Calculated properties

Compound	Space group	Method	Remark	Result
Gd3ErTi4O14	R-3m	r2SCAN	-	cell volume V (hexagonal axes, Z = 3) 782.1 Å³
FePtO3	R-3	PBEsol	not the ground state	cell volume V (hexagonal axes) 321.3 Å³; number of atoms in the cell 30
La2YNi9	R-3m	PET-OMat-S (machine-learned potential)	-	cell volume V (hexagonal axes) 537.2 Å³; number of formula units Z 3
PtCu3	P2/m	MACE-MPA-0 (machine-learned potential)	-	cell volume V (Z = 2) 104.4 Å³
δ′-NbN	P63/mmc	PBEsol	-	cell volume V 41.75 Å³; number of atoms in the cell 4
KY2AgS4	Cmcm	r²SCAN+rVV10	-	cell volume V 754.2 Å³; number of formula units Z 4; volume per atom 23.57 Å³
RbCaAs	F-43m	r²SCAN+rVV10	-	cell volume V 371.8 Å³; number of atoms in the cell 12
SiO2	R32	PBE	-	cell volume V (hexagonal axes, Z = 9) 442.8 Å³
SrTiO3	Amm2	rigid-ion Morse (force field)	doubtful	cell volume V 120.7 Å³; number of formula units Z 2; volume per atom 12.07 Å³
HfPtSe4	C2/m	r²SCAN+D3(BJ)	-	cell volume V 284.1 Å³; number of formula units Z 2
La4Cu2O	I4/mmm	r2SCAN	-	cell volume V (Z = 2) 357.7 Å³
Pt5AgP	P4/mmm	r2SCAN	-	cell volume V (7 atoms) 108.6 Å³; volume per atom 15.51 Å³